DFT results

crystal & space group & method & remark & result \\
\hline
Sc₃CoGa₃ & #12 & r²SCAN & - & conventional cell volume 511.3 Å³; number of formula units Z 4 \\
Hf₂NiS₄ & #8 & AM05+U & - & conventional cell volume (Z = 2) 252.2 Å³ \\
Ca₄AuAgN₂ & #38 & SevenNet-l3i5+D3(BJ) (machine-learned potential) & - & conventional cell volume 310.4 Å³; number of formula units Z 2 \\
RuSe₂ & #164 & PBE+D3(BJ) & - & conventional cell volume (3 atoms) 56.41 Å³ \\
ZnSnSe2 & R3m & r2SCAN+rVV10 & - & conventional cell volume (hexagonal axes, Z = 3) 314.3 Å³; volume per atom 26.19 Å³ \\
Li₃PSe₄ & #31 & PET-MAD-S 1.6 (machine-learned potential) & - & conventional cell volume 369.5 Å³; number of formula units Z 2; volume per atom 23.09 Å³ \\
PtAl₃ & #11 & LDA & - & conventional cell volume (Z = 2) 122.5 Å³ \\
NbWGe₂Si₂ & #8 & GGA-PBEsol & - & conventional cell volume (Z = 2) 176.0 Å³ \\
KAgCl₃ & #15 & GGA-PBEsol & - & conventional cell volume 554.6 Å³; number of formula units Z 4 \\
anti-CdI2-type Ti₂O & #164 & GGA-PBEsol & - & conventional cell volume (3 atoms) 35.72 Å³ \\
NiGaSnSiO₆ & #146 & vdW-DF2 & doubtful & conventional cell volume (hexagonal axes) 347.5 Å³; number of atoms in the cell 30; volume per atom 11.58 Å³ \\
Y₈OsSi₇O₂₈ & #8 & r2SCAN0 & - & conventional cell volume 1146 Å³; number of atoms in the cell 88 \\
AlGaSSe2 & Cc & GGA-PBEsol & doubtful: it relaxed to a cell whose proportions differ from the given one's by over 8% & conventional cell volume (20 atoms) 472.9 Å³; volume per atom 23.64 Å³ \\
Sn2GeSiO8 & P2/m & rigid-ion Morse (force field) & - & conventional cell volume 124.3 Å³; number of formula units Z 1 \\
Al2NP & P3m1 & GGA-PBEsol & - & conventional cell volume 119.7 Å³; number of atoms in the cell 8 \\
TiFe₄Al & #216 & r²SCAN & - & conventional cell volume (24 atoms) 306.2 Å³ \\